1. Pb₄Bi₃Fe₂Cr₃O₁₆ (#156): r2SCAN+U unit-cell volume 416.4 Å³, number of formula units Z 1